First-principles data

DFT-r2SCAN gives Fe2CrSe4 in P-1 a principal EFG component Vzz at the Fe site of 4.99 ×10²¹ V/m², an iron electric field gradient (EFG) asymmetry parameter of 0.95, a principal EFG component Vzz at the Cr site of 1.59 ×10²¹ V/m², a chromium electric field gradient (EFG) asymmetry parameter of 0.21, a magnitude of the Cr quadrupole coupling constant of 5.78 MHz and a highest Cr NQR frequency of 2.91 MHz.
r2SCAN+rVV10 predicts that Ge1 Pt1 S3 in C2/m, monoclinic has a principal EFG component Vzz at the Ge site of -2.57 ×10²¹ V/m², a germanium electric field gradient (EFG) asymmetry parameter of 0.32, a magnitude of the Ge quadrupole coupling constant of 12.2 MHz and a highest Ge NQR frequency of 2.02 MHz.
DFT-r2SCAN gives Cu1 Mg1 Zn11 in C2/m, monoclinic a principal EFG component Vzz at the Mg site of -0.23 ×10²¹ V/m², a magnesium electric field gradient (EFG) asymmetry parameter of 0.54, a magnitude of the Mg quadrupole coupling constant of 1.10 MHz, a highest Mg NQR frequency of 0.314 MHz, a principal EFG component Vzz at the Cu site of 0.92 ×10²¹ V/m² and a copper electric field gradient (EFG) asymmetry parameter of 0.00.
r2SCAN+rVV10 gives C1 F1 N2 V1 in Cmcm, orthorhombic a principal EFG component Vzz at the V site of -5.64 ×10²¹ V/m², a vanadium electric field gradient (EFG) asymmetry parameter of 0.03, a magnitude of the V quadrupole coupling constant of 7.10 MHz, a highest V NQR frequency of 1.52 MHz, a principal EFG component Vzz at the C site of -3.97 ×10²¹ V/m² and a carbon electric field gradient (EFG) asymmetry parameter of 0.46.
DFT-r2SCAN predicts that Au1 Dy1 Ni4 in F-43m, cubic has a principal EFG component Vzz at the Dy site of 0.00 ×10²¹ V/m², a principal EFG component Vzz at the Ni site of 0.24 ×10²¹ V/m², a nickel electric field gradient (EFG) asymmetry parameter of 0.00, a magnitude of the Ni quadrupole coupling constant of 0.942 MHz, a highest Ni NQR frequency of 0.471 MHz and a principal EFG component Vzz at the Au site of 0.00 ×10²¹ V/m².
DFT-r2SCAN gives Fe1 Ge1 La1 Si1 in P2₁/m, monoclinic a principal EFG component Vzz at the Ge site of -9.82 ×10²¹ V/m², a germanium electric field gradient (EFG) asymmetry parameter of 0.71, a magnitude of the Ge quadrupole coupling constant of 46.5 MHz, a highest Ge NQR frequency of 7.43 MHz, a principal EFG component Vzz at the Si site of 1.33 ×10²¹ V/m² and a silicon electric field gradient (EFG) asymmetry parameter of 0.29.
DFT-r2SCAN gives Nb1 Sb2 Si1 Ti4 in I4/mcm, tetragonal a principal EFG component Vzz at the Ti site of 0.88 ×10²¹ V/m², a titanium electric field gradient (EFG) asymmetry parameter of 0.58, a magnitude of the Ti quadrupole coupling constant of 5.28 MHz, a highest Ti NQR frequency of 1.09 MHz, a principal EFG component Vzz at the Si site of 3.91 ×10²¹ V/m² and a silicon electric field gradient (EFG) asymmetry parameter of 0.00.
DFT-r2SCAN gives Ga1 Ni1 U1 in P-62m, hexagonal a principal EFG component Vzz at the Ga site of -2.90 ×10²¹ V/m², a gallium electric field gradient (EFG) asymmetry parameter of 1, a magnitude of the Ga quadrupole coupling constant of 12.0 MHz and a highest Ga NQR frequency of 6.93 MHz.
DFT-r2SCAN gives B1 Cr1 V1 in Cmcm, orthorhombic a principal EFG component Vzz at the V site of -0.87 ×10²¹ V/m², a vanadium electric field gradient (EFG) asymmetry parameter of 0.70, a magnitude of the V quadrupole coupling constant of 1.09 MHz, a highest V NQR frequency of 0.222 MHz, a principal EFG component Vzz at the Cr site of -1.23 ×10²¹ V/m² and a chromium electric field gradient (EFG) asymmetry parameter of 0.46.
DFT-r2SCAN predicts that N6 W2 Y3 in I4/mmm, tetragonal has a principal EFG component Vzz at the W site of 43.0 ×10²¹ V/m² and a tungsten electric field gradient (EFG) asymmetry parameter of 0.00.
r2SCAN+rVV10 gives C₁₈H₁₄AuCl₂PS in P-1, triclinic a principal EFG component Vzz at the P site of 3.59 ×10²¹ V/m², a phosphorus electric field gradient (EFG) asymmetry parameter of 0.29, a principal EFG component Vzz at the S site of -21.7 ×10²¹ V/m², a sulfur electric field gradient (EFG) asymmetry parameter of 0.57, a magnitude of the S quadrupole coupling constant of 36.3 MHz and a highest S NQR frequency of 19.1 MHz.
DFT-r2SCAN gives Ta1 Zn8 in I4/mmm, tetragonal a principal EFG component Vzz at the Ta site of -0.97 ×10²¹ V/m², a tantalum electric field gradient (EFG) asymmetry parameter of 0.00, a magnitude of the Ta quadrupole coupling constant of 74.7 MHz and a highest Ta NQR frequency of 16.0 MHz.
DFT-r2SCAN predicts that Fe3 Pt4 Rh1 in Pmma, orthorhombic has a principal EFG component Vzz at the Rh site of -3.22 ×10²¹ V/m² and a rhodium electric field gradient (EFG) asymmetry parameter of 0.47.
DFT-r2SCAN predicts that Ni1 P1 Ti1 in Pnma, orthorhombic has a principal EFG component Vzz at the Ti site of 1.20 ×10²¹ V/m², a titanium electric field gradient (EFG) asymmetry parameter of 0.24, a magnitude of the Ti quadrupole coupling constant of 7.15 MHz, a highest Ti NQR frequency of 1.52 MHz, a principal EFG component Vzz at the Ni site of 1.83 ×10²¹ V/m² and a nickel electric field gradient (EFG) asymmetry parameter of 0.03.
r2SCAN+rVV10 predicts that BaAg2BiS4 in I-42m has a principal EFG component Vzz at the Ag site of 14.1 ×10²¹ V/m², a silver electric field gradient (EFG) asymmetry parameter of 0.00, a principal EFG component Vzz at the Ba site of -4.00 ×10²¹ V/m², a barium electric field gradient (EFG) asymmetry parameter of 0.00, a magnitude of the Ba quadrupole coupling constant of 22.8 MHz and a highest Ba NQR frequency of 11.4 MHz.
r2SCAN+rVV10 gives As1 La4 N1 Se2 in P2/m, monoclinic a principal EFG component Vzz at the As site of 1.13 ×10²¹ V/m², an arsenic electric field gradient (EFG) asymmetry parameter of 0.09, a magnitude of the As quadrupole coupling constant of 8.51 MHz, a highest As NQR frequency of 4.26 MHz, a principal EFG component Vzz at the N site of -0.56 ×10²¹ V/m² and a nitrogen electric field gradient (EFG) asymmetry parameter of 0.20.